r2SCAN gives Cd₂CN₂F₂ (space group C2/m) an electron band mass of 0.66 m0.
r2SCAN gives CoCs₅SO₂ (space group P4/mmm) (remark: doubtful) an electron band mass of 0.69 m0.